DFT results

With r2SCAN, intrinsic part, bands filled at 300 K, we obtain for Cu₅Sn₂Te₇ (C2) a spin Hall conductivity in r2SCAN with the spin along its own flow of 81 ħ/e S/cm and a spin Hall conductivity in r2SCAN of 155 ħ/e S/cm.